With dielectric-dependent PBE0, we obtain for 4H-SiC covered by a-Be0.8Sr0.2O (remark: a learned potential made the glass) a theoretical band-gap energy of the gate insulator of 7.185 eV.
With dielectric-dependent PBE0, we obtain for 4H-SiC covered by a-TaO1.82N0.45 (remark: a learned potential made the glass) a theoretical band-gap energy of the gate insulator of 4.17 eV.